r2SCAN run on Pd2P2O7 (C2/m) finished: stiffness coefficient c46 = 53.9 GPa
r2SCAN+rVV10 run on Ba₂C₂At (C2/c) finished: theoretical VBM–CBM gap = 0.0 eV